Computed values

r2SCAN+rVV10 predicts that Th₂YCs₃S₆ [C2/m] has a unit-cell volume of 709.0 Å³ and a number of atoms in the cell of 24.
PBEsol predicts that SnCsIBr₂ [P4/mmm] has a unit cell volume of 206.4 Å³ and a number of formula units Z of 1.
PBE gives scandium tantalate [P4̄m2] a cell volume V of 64.99 Å³ and a number of atoms in the cell of 6.
r2SCAN gives Cr₁₈V₂Ta₇Ti₃ [R3m] a cell volume (hexagonal axes) of 1228 Å³ and a number of atoms in the cell of 90.
PET-OMat-S (machine-learned potential) gives FeBi₂ScO₆ [R3] (remark: not the ground state) a cell volume V (hexagonal axes) of 404.2 Å³ and a number of atoms in the cell of 30.
PBEsol gives Cu3RhCl6 [R3] a volume of the unit cell (hexagonal axes, 30 atoms) of 634.8 Å³ and a volume per atom of 21.16 Å³.
r2SCAN+D3(BJ)-ATM gives LuNaSSe [I41md] a volume of the conventional unit cell of 354.7 Å³ and a number of atoms in the cell of 16.
r2SCAN+rVV10 predicts that C8H18N4O4 [P21/c] has a unit-cell volume (68 atoms) of 532.4 Å³ and a volume per atom of 7.830 Å³.
r2SCAN gives ZrCe₃O₈ [C2/m] a volume of the conventional unit cell of 306.7 Å³ and a number of atoms in the cell of 24.
PBEsol predicts that zinc blende cadmium sulphide [F4̄3m] has a unit cell volume of 198.6 Å³ and a number of atoms in the cell of 8.
BLYP gives NaSbTe2 [R-3m] a unit cell volume (hexagonal axes) of 416.5 Å³, a number of formula units Z of 3 and a volume per atom of 34.70 Å³.
r2SCAN+rVV10 predicts that CaY2Te3 [P-3m1] has a unit-cell volume of 178.7 Å³ and a number of formula units Z of 1.
PET-OMAD-S (machine-learned potential) gives Cu₃CsSSe [P3m1] a unit cell volume of 163.5 Å³, a number of formula units Z of 1 and a volume per atom of 27.26 Å³.
r2SCAN+rVV10 gives LiUO₂(PO₄)·4H₂O [P4/n] a cell volume V of 424.6 Å³ and a number of atoms in the cell of 42.
r2SCANh predicts that BaBeGe2S6 [C2] has a volume of the conventional unit cell (Z = 2) of 533.4 Å³.
PBEsol predicts that MnCoGe2 [C2/m] has a unit cell volume (Z = 4) of 208.7 Å³ and a volume per atom of 13.04 Å³.